| Crystal | Space group | Functional | Electrical resistivity at 300 K [μΩ·cm] |
|---|---|---|---|
| orthorhombic IrAl7 | Cmmm, orthorhombic | r2SCAN | 14.1 |
| NbTaCN | P31m | r2SCAN | 60.3 |
| tetragonal Tc2Ge | I4/mmm, tetragonal | r2SCAN | 18.6 |
| Ti2Ru3Al | P4/mmm | PBEsol | 9.8 |